Computed values

| Crystal | Symmetry | Theory | Result |
|---|---|---|---|
| Rb2KInBr4 | P2/m | HSE06 hybrid DFT | unit cell volume (Z = 1) 319.0 Å³; volume per atom 39.88 Å³ |
| AgScS<sub>2</sub> | P3m1, #156 | r2SCAN meta-GGA | cell volume (4 atoms) 83.51 Å³ |
| Cu5Ge | P2/m | PET-MAD-S 1.6 (machine-learned potential) | volume of the unit cell (6 atoms) 72.36 Å³; volume per atom 12.06 Å³ |
| V<sub>2</sub>Rh<sub>2</sub>GaAl | P-6m2, #187 | r2SCAN meta-GGA | volume of the unit cell 81.64 Å³; number of formula units Z 1; volume per atom 13.61 Å³ |
| BaGe<sub>2</sub>O<sub>4</sub> | P2<sub>1</sub>/c, #14 | r2SCAN meta-GGA | volume of the unit cell (28 atoms) 527.2 Å³ |
| Mn3Ni5 | Im-3m | MEAM (force field) | unit cell volume (Z = 2) 183.7 Å³ |
| ZrNi<sub>3</sub>Ge<sub>2</sub>Si<sub>2</sub> | Pm, #6 | r2SCAN+rVV10 | unit cell volume (Z = 1) 112.9 Å³ |
| SrFCl | P6<sub>3</sub>/mmc, #194 | SevenNet-0 (machine-learned potential) | cell volume V (6 atoms) 129.5 Å³ |
| Hf<sub>2</sub>I<sub>5</sub>Br | Amm2, #38 | rev-vdW-DF2 | volume of the conventional unit cell (16 atoms) 571.3 Å³ |
| Hf<sub>2</sub>Zn<sub>2</sub>Sn | Cmmm, #65 | vdW-DF3-opt1 | cell volume V 179.8 Å³; number of formula units Z 2 |
| SnGe2SiO8 | Imm2 | r2SCAN meta-GGA | cell volume 231.3 Å³; number of formula units Z 2; volume per atom 9.639 Å³ |
| NaBeSb | P6<sub>3</sub>/mmc, #194 | r2SCAN meta-GGA | unit cell volume (6 atoms) 138.7 Å³; volume per atom 23.11 Å³ |
| Ca2CuAgTe2F2 | P-4m2 | DFT (PBEsol) | unit cell volume (8 atoms) 153.9 Å³ |
| Li<sub>2</sub>Te | P4/nmm, #129 | PET-OMAD-S (machine-learned potential) | cell volume 124.8 Å³; number of atoms in the cell 6 |
| Pd3In2 | P-3m1 | HSE06 hybrid DFT | unit cell volume (Z = 1) 95.33 Å³; volume per atom 19.07 Å³ |
| Rb3Ho(AsO4)2 | P-3m1 | r2SCAN meta-GGA | unit cell volume 240.2 Å³; number of atoms in the cell 14 |
| VTaSi<sub>2</sub> | Pmmm, #47 | DFT (PBEsol) | unit-cell volume 56.57 Å³; number of atoms in the cell 4 |
| GdCuO2 | P63/mmc | HSE06 hybrid DFT | unit cell volume (8 atoms) 128.8 Å³ |
| YC12 | Fm-3m | DFT (PBEsol) | cell volume 364.4 Å³; number of atoms in the cell 52 |
| Y<sub>4</sub>Zn<sub>5</sub>Ge<sub>6</sub> | Cmc2<sub>1</sub>, #36 | r2SCAN meta-GGA | unit cell volume (Z = 4) 1193 Å³ |
| Pb<sub>2</sub>HfTiO<sub>6</sub> | I4/m, #87 | RPBE | unit-cell volume 273.8 Å³; number of formula units Z 2 |
| chalcopyrite ZnGeAs<sub>2</sub> | - | r2SCANh | volume of the unit cell 358.6 Å³; number of formula units Z 4 |
| Cd<sub>4</sub>S<sub>2</sub>SeTe | I-42m, #121 | r2SCAN meta-GGA | conventional cell volume 456.0 Å³; number of formula units Z 2 |
| HfTi<sub>3</sub>Rh<sub>4</sub>Si<sub>4</sub> | Pm, #6 | DFT (PBEsol) | unit cell volume (12 atoms) 173.5 Å³; volume per atom 14.46 Å³ |
| BiCuMg<sub>30</sub>O<sub>32</sub> | P4/mmm, #123 | r2SCAN meta-GGA | unit cell volume 617.0 Å³; number of atoms in the cell 64 |
| CaScAu<sub>2</sub>Ga<sub>2</sub> | P-3m1, #164 | r2SCAN meta-GGA | unit cell volume (6 atoms) 120.7 Å³ |
| elpasolite Cs<sub>2</sub>NaLuCl<sub>6</sub> | - | N12 | cell volume V (40 atoms) 1218 Å³ |
| Ba<sub>2</sub>SbAsO<sub>6</sub> | Fm-3m, #225 | MACE-MPA-0+D3(BJ) (machine-learned potential) | cell volume 578.9 Å³; number of formula units Z 4; volume per atom 14.47 Å³ |
| LiAuP<sub>2</sub> | C2/m, #12 | r2SCAN meta-GGA | unit cell volume (8 atoms) 152.6 Å³ |
| Ge7Se12F4 | P-4 | r2SCAN+rVV10 | cell volume 562.4 Å³; number of atoms in the cell 23 |
| Mn<sub>3</sub>Cu<sub>11</sub> | C2/m, #12 | DFT (PBEsol) | cell volume 329.3 Å³; number of atoms in the cell 28 |
| Hf<sub>2</sub>SnF<sub>11</sub> | Ibam, #72 | r2SCAN meta-GGA | unit cell volume 794.1 Å³; number of formula units Z 4 |